Computed values

Within r2SCAN, Zn on Ga's site next to a vacancy of Ga in zinc-blende GaP in F-43m (remark: Zn_Ga–v_Ga(0) can rearrange into a lower defect; the host may rearrange around Zn_Ga–v_Ga(0); Zn_Ga–v_Ga(-1) can rearrange into a lower defect; the host may rearrange around Zn_Ga–v_Ga(-1); Zn_Ga–v_Ga can rearrange into a lower defect) is found to have a trap level Et − Ev (−/0) of 0.33 eV.

Within r²SCAN with HSE06 band edges, La on Hg's site in HgZnS2 in P-4m2 is found to have a trap level Et − Ev (0/+) of 1.53 eV and a trap depth Ec − Et (0/+) of 0.01 eV.

Within DD-RSH-CAM, the Si_i defect in Ca2SiSe4 in Pnma, No. 62 is found to have a trap level Et − Ev (2+/4+) of 0.80 eV, a trap depth Ec − Et (2+/4+) of 3.41 eV, a trap level Et − Ev (0/2+) of 1.90 eV, a trap depth Ec − Et (0/2+) of 2.31 eV, a trap level Et − Ev (−/0) of 3.00 eV and a trap depth Ec − Et (−/0) of 1.21 eV.

Within r²SCAN+rVV10 with HSE06 band edges, the V_N defect in CuC3NH4I in P-1, No. 2 is found to have a trap level Et − Ev (−/0) of 1.27 eV and a trap depth Ec − Et (−/0) of 0.75 eV.